{"compound": "ZrAgAu6", "space_group": "C2/m", "method": "r2SCAN", "formation enthalpy [eV per atom]": -0.28}
{"compound": "Mo0.75W0.25S2/WSe2 bilayer", "method": "r²SCAN+rVV10", "interlayer binding energy per unit area [meV Å⁻²]": 17.69, "interfacial distance [angstrom]": 3.487, "interfacial dipole step ΔV [eV]": 0.048}
{"compound": "Gd4MnFe3Si4", "space_group": "I-42m", "method": "PET-OMat-S (machine-learned potential)", "formation enthalpy [eV per atom]": -0.59}
{"compound": "δ-Al3Ni2", "method": "HSE06", "density of states N(E) averaged over approximately EF ± 0.4 eV [states/eV per atom]": 0.218}
{"compound": "Sc3FeGe3", "space_group": "C2/m", "method": "r2SCAN", "avg. Bader vol. (Sc) [Å^3]": 12.0, "avg. Bader vol. (Fe) [Å^3]": 15.4, "avg. Bader vol. (Ge) [Å^3]": 24.8}
{"compound": "MgAgF4", "space_group": "P2_1/c", "method": "PBEsol", "theoretical VBM–CBM gap [eV]": 0.00}
{"compound": "FeCo", "space_group": "Cmmm", "method": "r2SCAN", "electron occupation of the 3d subshell per iron atom": 6.7, "occupied Fe 3d band centre relative to EF [eV]": -3.12, "electron occupation of the 3d subshell per cobalt atom": 7.7, "occupied Co 3d band centre relative to EF [eV]": -3.09}
{"compound": "Cu3Au(111) deposited on SiC(10−10) (4H structure)", "method": "r²SCAN+rVV10 with HSE06 band edges", "Schottky barrier height for electrons [eV]": 1.82}
{"compound": "kesterite Cu2ZnSnSe4", "space_group": "I-4", "experiment": "band gap 1.0 eV (direct)", "method": "r2SCAN", "theoretical direct gap Eg^dir [eV]": 0.07}
{"compound": "Tl2LaBr5", "space_group": "Pnma", "method": "r2SCAN", "net spin moment [μB/atom]": 0.00}
{"compound": "perovskite KMgH3(110) with an orthorhombic PtSi(101) overlayer", "method": "r²SCAN+rVV10", "remark": "this method failed a lab check: work of separation", "work of separation (WoS) [J/m²]": 1.74}
{"compound": "CaHfO3/LaGaO3 heterojunction on a (001) SrTiO3 substrate", "method": "a dielectric-dependent hybrid + SOC", "remark": "this method failed a lab check: barrier for electrons", "ΔEc (second layer relative to the first layer) [eV]": -0.680}
{"compound": "In2SbBi", "space_group": "P-4m2", "method": "PBEsol", "lowest q = 0 optical phonon frequency ν_opt (minus sign if imaginary) [cm⁻¹]": 26.21, "κL perpendicular to c at 300 K [W/m-K]": 4.588}
{"compound": "ScMgIn", "space_group": "P6_3/mmc", "method": "r2SCAN", "shear modulus G [GPa]": 39, "Young modulus [GPa]": 97}
{"compound": "Ti4InAlN2", "space_group": "P-6m2", "method": "r2SCAN", "resistivity–mean free path product along the worst axis [×10⁻¹⁶ Ω m²]": 19.7}
{"compound": "Sr2Te5Cl2", "space_group": "Cmcm", "method": "r2SCAN", "smallest eigenvalue of the plasma frequency tensor [eV]": 0.01, "second-largest principal plasma energy ħω_p as a fraction of the largest": 0.99, "flat-surface solar absorptance [%]": 34, "visible light transmittance of a film 10 nm thick [%]": 76, "plasmonic figure of merit −ε′/ε″ at 633 nm": 5.37, "633 nm reflectivity [%]": 68}